DFT results

Mg3PtCu2 [P-3m1] by r2SCAN meta-GGA → permittivity at 633 nm (ε1) -17, permittivity at 633 nm (ε2) 13
ScGa5N6 [P-4m2], on the lattice of ScAl5N6 by HSE06 hybrid DFT → calculated smallest direct gap 3.648 eV
FeCd [P6/mmm] by r2SCAN meta-GGA → formation energy 0.4 eV per atom
Ag2Au8In [C2/m] by r2SCAN meta-GGA → volume 18 Å³ per atom